Computed values

Crystal	Space group	Theory	Energy of the highest-frequency phonon mode [meV]
Ba3Al2Si2	Immm	r2SCAN	46